Within r2SCAN, Sc6MgIn (space group P4/mmm) is found to have a states at the Fermi level of 0.87 per eV per atom.
Ba₂PdSe (space group Cmcm) was studied in r²SCAN+rVV10, where its states at the Fermi level equals 0.096 per eV per atom.
Within r2SCAN, NbPt₂Cu (space group P4/mmm) is found to have a states at the Fermi level of 0.63 per eV per atom.
Ti5Nb5Ge6 (space group Amm2) was studied in r2SCAN, where its states at the Fermi level equals 0.68 per eV per atom.
V₂PtN (space group Cmcm) was studied in r2SCAN, where its states at the Fermi level equals 0.68 per eV per atom.
La₃RuTe (space group Pnma) was studied in r²SCAN+rVV10, where its states at the Fermi level equals 0.81 per eV per atom.
Zr₃PdPt₂Al₃ (space group P-62m) was studied in r2SCAN, where its states at the Fermi level equals 0.25 per eV per atom.
V₅Mn₄Pd (space group P4/mmm) was studied in r2SCAN, where its states at the Fermi level equals 0.74 per eV per atom.